DFT results

We ran r²SCAN on tetragonal MoMn₃Pt₁₂ (space group P4/mmm, No. 123) and found that its plasma frequency ω_p is 3.81 eV, its root mean square (RMS) electron velocity on the Fermi surface is 3.38 ×10⁵ m/s, its ρλ is 12.9 ×10⁻¹⁶ Ω m², its lowest plasma frequency ω_p is 2.89 eV, its ω_p,max is 4.19 eV and its ρλ along the most favorable axis is 10.9 ×10⁻¹⁶ Ω m².

We ran r2SCAN+U on Ag3MnF8 (space group C222) and found that its plasma frequency ω_p is 0.65 eV, its root mean square (RMS) electron velocity on the Fermi surface is 0.68 ×10⁵ m/s, its ρλ is 111 ×10⁻¹⁶ Ω m², its lowest plasma frequency ω_p is 0.26 eV, its ω_p,max is 0.82 eV and its ρλ along the most favorable axis is 74.8 ×10⁻¹⁶ Ω m².

We ran r²SCAN on cubic MgNbCoIr (space group F-43m, No. 216) and found that its plasma frequency ω_p is 2.63 eV, its root mean square (RMS) electron velocity on the Fermi surface is 3.05 ×10⁵ m/s and its ρλ is 23.9 ×10⁻¹⁶ Ω m².

When Ni8Sn2Ge (space group Immm) is calculated with r²SCAN, the plasma frequency ω_p is 4.17 eV, the root mean square (RMS) electron velocity on the Fermi surface is 3.91 ×10⁵ m/s, the ρλ is 11.8 ×10⁻¹⁶ Ω m², the lowest plasma frequency ω_p is 3.43 eV, the ω_p,max is 4.91 eV and the ρλ along the most favorable axis is 8.50 ×10⁻¹⁶ Ω m².

When YZrGa (space group P4/nmm) is calculated with r²SCAN, the plasma frequency ω_p is 3.04 eV, the root mean square (RMS) electron velocity on the Fermi surface is 3.34 ×10⁵ m/s, the ρλ is 19.5 ×10⁻¹⁶ Ω m², the lowest plasma frequency ω_p is 2.32 eV, the ω_p,max is 3.34 eV and the ρλ along the most favorable axis is 16.6 ×10⁻¹⁶ Ω m².

When rhombohedral Nb₂MnGa₃ (space group R-3m, No. 166) is calculated with r²SCAN, the plasma frequency ω_p is 2.03 eV, the root mean square (RMS) electron velocity on the Fermi surface is 2.45 ×10⁵ m/s, the ρλ is 31.6 ×10⁻¹⁶ Ω m², the lowest plasma frequency ω_p is 1.94 eV, the ω_p,max is 2.07 eV and the ρλ along the most favorable axis is 31.2 ×10⁻¹⁶ Ω m².

When rhombohedral Ba₃Pt₈Au (space group R3m, No. 160) is calculated with r²SCAN, the plasma frequency ω_p is 3.83 eV, the root mean square (RMS) electron velocity on the Fermi surface is 4.10 ×10⁵ m/s, the ρλ is 15.6 ×10⁻¹⁶ Ω m², the lowest plasma frequency ω_p is 3.76 eV, the ω_p,max is 3.86 eV and the ρλ along the most favorable axis is 14.6 ×10⁻¹⁶ Ω m².

When Zr5GaSi3 (space group P63/mcm) is calculated with r²SCAN, the plasma frequency ω_p is 2.86 eV, the root mean square (RMS) electron velocity on the Fermi surface is 3.08 ×10⁵ m/s, the ρλ is 20.7 ×10⁻¹⁶ Ω m², the lowest plasma frequency ω_p is 2.11 eV, the ω_p,max is 3.96 eV and the ρλ along the most favorable axis is 11.8 ×10⁻¹⁶ Ω m².

When orthorhombic NbRu (space group Pmma, No. 51) is calculated with r²SCAN, the plasma frequency ω_p is 3.01 eV, the root mean square (RMS) electron velocity on the Fermi surface is 3.89 ×10⁵ m/s, the ρλ is 23.0 ×10⁻¹⁶ Ω m², the lowest plasma frequency ω_p is 1.96 eV, the ω_p,max is 3.63 eV and the ρλ along the most favorable axis is 16.4 ×10⁻¹⁶ Ω m².

When ScZr2Rh9 (space group P4/mmm) is calculated with r²SCAN, the plasma frequency ω_p is 5.63 eV, the root mean square (RMS) electron velocity on the Fermi surface is 4.60 ×10⁵ m/s, the ρλ is 7.78 ×10⁻¹⁶ Ω m², the lowest plasma frequency ω_p is 5.42 eV, the ω_p,max is 5.73 eV and the ρλ along the most favorable axis is 7.42 ×10⁻¹⁶ Ω m².

When In2Rh2O7 (space group Fd-3m) is calculated with r²SCAN, the plasma frequency ω_p is 1.41 eV, the root mean square (RMS) electron velocity on the Fermi surface is 1.51 ×10⁵ m/s, the ρλ is 40.8 ×10⁻¹⁶ Ω m² and the transport spin polarisation is -100 %.

We ran r²SCAN on monoclinic Zr₄NiSi₄ (space group C2/m, No. 12) and found that its plasma frequency ω_p is 3.15 eV, its root mean square (RMS) electron velocity on the Fermi surface is 3.30 ×10⁵ m/s, its ρλ is 18.0 ×10⁻¹⁶ Ω m², its lowest plasma frequency ω_p is 2.72 eV, its ω_p,max is 3.72 eV and its ρλ along the most favorable axis is 12.9 ×10⁻¹⁶ Ω m².

We ran r²SCAN on Sc4AgS2 (space group Cmcm) and found that its plasma frequency ω_p is 2.25 eV, its root mean square (RMS) electron velocity on the Fermi surface is 2.82 ×10⁵ m/s, its ρλ is 30.4 ×10⁻¹⁶ Ω m², its lowest plasma frequency ω_p is 1.61 eV, its ω_p,max is 3.08 eV and its ρλ along the most favorable axis is 18.5 ×10⁻¹⁶ Ω m².

When monoclinic Zr₄Ti₃Co₂ (space group C2/m, No. 12) is calculated with r²SCAN, the plasma frequency ω_p is 2.55 eV, the root mean square (RMS) electron velocity on the Fermi surface is 2.26 ×10⁵ m/s, the ρλ is 18.4 ×10⁻¹⁶ Ω m², the lowest plasma frequency ω_p is 1.98 eV, the ω_p,max is 3.30 eV and the ρλ along the most favorable axis is 11.5 ×10⁻¹⁶ Ω m².

We ran r²SCAN on monoclinic Mg₂Ir₂Ge₃ (space group C2/m, No. 12) and found that its plasma frequency ω_p is 4.68 eV, its root mean square (RMS) electron velocity on the Fermi surface is 7.41 ×10⁵ m/s, its ρλ is 18.2 ×10⁻¹⁶ Ω m², its lowest plasma frequency ω_p is 3.71 eV, its ω_p,max is 5.49 eV and its ρλ along the most favorable axis is 14.2 ×10⁻¹⁶ Ω m².

When cubic Mg₃Ir₃Si₈ (space group F-43m, No. 216) is calculated with r²SCAN, the plasma frequency ω_p is 2.10 eV, the root mean square (RMS) electron velocity on the Fermi surface is 2.62 ×10⁵ m/s and the ρλ is 32.0 ×10⁻¹⁶ Ω m².

We ran r2SCAN+rVV10 on monoclinic Cs₂Np₂PuTe₆ (space group C2/m, No. 12) and found that its plasma frequency ω_p is 0.25 eV, its root mean square (RMS) electron velocity on the Fermi surface is 1.29 ×10⁵ m/s, its lowest plasma frequency ω_p is 0.03 eV, its ω_p,max is 0.31 eV, its ρλ along the most favorable axis is 716 ×10⁻¹⁶ Ω m² and its transport spin polarisation is 100 %.

We ran r²SCAN on CsCl-type LuCd and found that its plasma frequency ω_p is 5.18 eV, its root mean square (RMS) electron velocity on the Fermi surface is 6.40 ×10⁵ m/s and its ρλ is 12.0 ×10⁻¹⁶ Ω m².

When tetragonal PuRh₂Au (space group P4/mmm, No. 123) is calculated with r²SCAN, the plasma frequency ω_p is 4.72 eV, the root mean square (RMS) electron velocity on the Fermi surface is 4.40 ×10⁵ m/s, the ρλ is 12.1 ×10⁻¹⁶ Ω m², the lowest plasma frequency ω_p is 4.38 eV, the ω_p,max is 4.88 eV and the ρλ along the most favorable axis is 11.1 ×10⁻¹⁶ Ω m².

We ran r2SCAN+rVV10 on AuSn4Te2Se (space group P2/m) and found that its plasma frequency ω_p is 5.07 eV, its root mean square (RMS) electron velocity on the Fermi surface is 8.93 ×10⁵ m/s, its ρλ is 18.6 ×10⁻¹⁶ Ω m², its lowest plasma frequency ω_p is 4.87 eV, its ω_p,max is 5.35 eV and its ρλ along the most favorable axis is 16.7 ×10⁻¹⁶ Ω m².

When orthorhombic ZrRh (space group Cmcm, No. 63) is calculated with r²SCAN, the plasma frequency ω_p is 4.41 eV, the root mean square (RMS) electron velocity on the Fermi surface is 4.37 ×10⁵ m/s, the ρλ is 11.7 ×10⁻¹⁶ Ω m², the lowest plasma frequency ω_p is 3.41 eV, the ω_p,max is 5.08 eV and the ρλ along the most favorable axis is 8.99 ×10⁻¹⁶ Ω m².

We ran r²SCAN on monoclinic ScZn₂Si₂ (space group C2/m, No. 12) and found that its plasma frequency ω_p is 5.04 eV, its root mean square (RMS) electron velocity on the Fermi surface is 8.26 ×10⁵ m/s, its ρλ is 17.4 ×10⁻¹⁶ Ω m², its lowest plasma frequency ω_p is 3.22 eV, its ω_p,max is 7.23 eV and its ρλ along the most favorable axis is 9.40 ×10⁻¹⁶ Ω m².

When tetragonal BaNiAl₆ (space group P4/mmm, No. 123) is calculated with r²SCAN, the plasma frequency ω_p is 4.54 eV, the root mean square (RMS) electron velocity on the Fermi surface is 7.77 ×10⁵ m/s, the ρλ is 19.1 ×10⁻¹⁶ Ω m², the lowest plasma frequency ω_p is 3.37 eV, the ω_p,max is 5.03 eV and the ρλ along the most favorable axis is 15.9 ×10⁻¹⁶ Ω m².

When NiAs-type AlAs (space group P6₃/mmc, No. 194) is calculated with r²SCAN, the plasma frequency ω_p is 3.68 eV, the root mean square (RMS) electron velocity on the Fermi surface is 8.17 ×10⁵ m/s, the ρλ is 32.8 ×10⁻¹⁶ Ω m², the lowest plasma frequency ω_p is 3.41 eV, the ω_p,max is 4.17 eV and the ρλ along the most favorable axis is 26.4 ×10⁻¹⁶ Ω m².